Computed values

crystal; space group; system; method; remark; result
ZnGa2O4; Imma; zinc monovacancy; hybrid DFT (HSE06); further charges may be stable; "transition level above valence band (0/-2) 0.99 eV; transition level below conduction band (0/-2) 2.37 eV"
Sc5Si3(10-10) [P6_3/mcm]/zinc oxide (11-20) [P6_3mc] interface; -; -; r2SCAN+rVV10; -; "shortest distance across 1.99 Å; interface dipole -1.47 eV"
Ta6MoMn5; Cmmm; -; DFT (r2SCAN); -; "field gradient Vzz (Mo) -1.20 ×10²¹ V/m²; field gradient's asymmetry (Mo) 0.04; quadrupole coupling size (Mo) 0.639 MHz; highest NQR line (Mo) 0.192 MHz"
Na2Co(HPO3)2; P212121; -; r2SCAN+U and HSE06; -; highest polar longitudinal frequency 2513 cm-1
CsH5P2O6; C2/c; -; GW (G0W0@r2SCAN); -; "calculated least direct gap 10.12 eV; quasiparticle weight at valence top 0.81; quasiparticle weight at conduction bottom 0.88; calculated band gap with spin-orbit coupling 10.10 eV; calculated least direct gap with spin-orbit coupling 10.12 eV"
(100)-oriented arsenopyrite FeAsS surface; -; top layer As, then Fe; DFT (r2SCAN); -; surface energy 1.2 J/m²
CsAmSe2; P6_3/mmc; -; r2SCAN+rVV10; -; volume 34 Å³ per atom
UMnGa5; P4/mmm; -; DFT (r2SCAN); -; "mean Bader basin volume (U) 20.9 Å³; mean Bader basin volume (Mn) 13.1 Å³; mean Bader basin volume (Ga) 18.8 Å³"
CaLaY2Co; P4/mmm; -; DFT (r2SCAN); -; "electrons per atom (filled shells, Co 3d) 8.0; band centre from the Fermi level (filled shells, Co 3d) -1.86 eV"
TmMnGe; Pnma; -; DFT (r2SCAN); -; "elastic constant (C11) 168 GPa; elastic constant (C12) 59.8 GPa; elastic constant (C13) 46.1 GPa; elastic constant (C22) 160 GPa; elastic constant (C23) 47.7 GPa; elastic constant (C33) 147 GPa"
GeMnSe4; C2/m; -; DFT-PBEsol; -; "density of states within about 0.2 eV of the Fermi level 0.331 states/eV per atom; spin polarisation near the Fermi level 5.47 %; largest spin moment on one atom 3.165 μB"
Ca8Sb5S; I-4; -; r2SCAN+rVV10; -; "nearest neighbours (Ca–S) 2.95 Å; nearest neighbours (Ca–Sb) 3.10 Å"